Simulation summary

- TlMnF$_{4}$ (P-43m, #215): MACE-MPA-0 (machine-learned potential) cell volume V (Z = 1) 137.2 Å³, volume per atom 22.86 Å³
- Ca5Re2N6 (C2/c): r²SCAN unit cell volume (52 atoms) 812.2 Å³
- Ca3Ir2Ga4 (C2/m): r²SCAN cell volume V (Z = 2) 375.1 Å³, volume per atom 20.84 Å³
- NaBa$_{2}$Th$_{2}$Os$_{6}$Si$_{6}$ (I4/mmm, #139): r²SCAN unit cell volume (34 atoms) 756.8 Å³, volume per atom 22.26 Å³
- CaZnOS (P63mc): r²SCAN cell volume V (8 atoms) 138.1 Å³
- La3Ge2 (P4/mbm): r²SCAN volume of the conventional unit cell 289.8 Å³, number of atoms in the cell 10, volume per atom 28.98 Å³
- KNaNb2Te4 (Pnnm): r2SCAN+rVV10 unit cell volume 425.9 Å³, number of atoms in the cell 16, volume per atom 26.62 Å³
- Ag$_{2}$NiNpO$_{6}$ (R-3, #148): r2SCAN+U conventional cell volume (hexagonal axes, 30 atoms) 363.9 Å³
- CuMoO$_{4}$ (C2/c, #15): GGA-PBEsol cell volume 278.5 Å³, number of formula units Z 4
- PbPtWO$_{6}$ (P312, #149): r²SCAN unit-cell volume 127.6 Å³, number of atoms in the cell 9
- Hf4AlB2Te (P-6m2): LAK cell volume 149.3 Å³, number of atoms in the cell 8
- LiAlF$_{4}$ (I-4m2, #119): r²SCAN unit cell volume 131.6 Å³, number of formula units Z 2
- MnPtO$_{3}$ (R-3, #148): B3PW91 unit cell volume (hexagonal axes, 30 atoms) 345.4 Å³
- Zr$_{5}$ZnPb$_{3}$ (P6$_{3}$/mcm, #193): r²SCAN volume of the conventional unit cell (Z = 2) 396.5 Å³
- TiNi (P4/mmm, #123): PET-OMat-S (machine-learned potential) unit cell volume (Z = 1) 27.12 Å³, volume per atom 13.56 Å³
- Ca2ZnBi2 (Ibam): GGA-PBE unit cell volume (20 atoms) 610.6 Å³, volume per atom 30.53 Å³
- Ag3As11 (Cm): HSEsol unit cell volume 676.9 Å³, number of formula units Z 2
- Sc$_{5}$Ag$_{4}$Al (P4/mmm, #123): r2SCAN+D3(BJ) cell volume 194.2 Å³, number of formula units Z 1, volume per atom 19.42 Å³
- MoAs$_{2}$ (Cmc2$_{1}$, #36): r2SCAN+D3(BJ) volume of the unit cell (12 atoms) 201.6 Å³
- wurtzite AlSb: GGA-PBE unit-cell volume (Z = 2) 121.0 Å³
- NbSi$_{2}$ (Cmcm, #63): HSE06 unit cell volume 177.8 Å³, number of formula units Z 4
- Ta$_{3}$CP$_{2}$ (R32, #155): GGA-PBE cell volume (hexagonal axes) 262.7 Å³, number of formula units Z 3
- InGaP$_{2}$ (P3m1, #156): SCAN unit cell volume (4 atoms) 91.31 Å³, volume per atom 22.83 Å³
- MoVSi (Pnma, #62): r²SCAN unit-cell volume (Z = 4) 164.6 Å³